Within HSE06+D3(BJ), C12H12Cl4AgN2 in P-1 (same cell size and shape as C12H12Cl4CuN2) (remark: doubtful: a missing or small moment may come from starting with too little spin, or none) is found to have an electronic DOS in a window of about ±0.4 eV centered on the Fermi energy of 0.083 states/eV per atom.